Simulation summary

Na4 Pd1 Pt1 (No. 166) | PET-OMat-S (machine-learned potential) | cell volume (hexagonal axes): 486.4 Å³ | number of atoms in the cell: 18
CdZn4S5 (R3m) | r2SCAN+SOC | unit cell volume (hexagonal axes): 619.1 Å³ | number of formula units Z: 3
ordered Hf0.5Zr0.5Si (No. 38) | DFT-LDA | unit cell volume (8 atoms): 132.8 Å³ | volume per atom: 16.60 Å³
Mo2 Ta1 Ti1 (No. 216) | vdW-DF3-opt2 | conventional cell volume (Z = 4): 257.2 Å³
Al2 Ge2 O7 (No. 15) | rigid-ion Morse (force field) | unit cell volume (44 atoms): 500.0 Å³
Ga2TeSe4 (C2/m) | HSE06+D3 | conventional cell volume (Z = 2): 382.5 Å³
Al1 W1 (No. 156) | DFT (PBEsol) | unit-cell volume: 93.53 Å³ | number of atoms in the cell: 6
Al3 As4 Ga2 P1 (No. 160) | GFN1-xTB (tight binding) | volume of the conventional unit cell (hexagonal axes): 672.3 Å³ | number of formula units Z: 3 | volume per atom: 22.41 Å³
Eu1 Ge2 Ir2 (No. 139) | r2SCAN meta-GGA | cell volume (10 atoms): 183.4 Å³ | volume per atom: 18.34 Å³
BaCa7Ta12O38 (R3) | r2SCAN meta-GGA | volume of the conventional unit cell (hexagonal axes): 2441 Å³ | number of formula units Z: 3 | volume per atom: 14.03 Å³
SnCdTe2 (R-3m) | DFT (PBEsol) | volume of the unit cell (hexagonal axes, 12 atoms): 347.3 Å³
Hf2VMo3Si3 (Amm2) | r2SCAN meta-GGA | cell volume V: 281.1 Å³ | number of atoms in the cell: 18
Ag1 Cu5 O8 Zn1 (No. 71) | r2SCAN meta-GGA | cell volume V: 381.6 Å³ | number of formula units Z: 2
WTi2VO8 (Cmmm) | r2SCAN+D3(BJ) (remark: not the ground state) | unit-cell volume: 253.9 Å³ | number of formula units Z: 2
Ge2 Ru1 Y3 (No. 62) | r2SCAN meta-GGA | unit cell volume (Z = 4): 551.8 Å³ | volume per atom: 22.99 Å³
Be1 Hg1 S4 Zn2 (No. 121) | DFT-LDA | unit cell volume (Z = 2): 296.4 Å³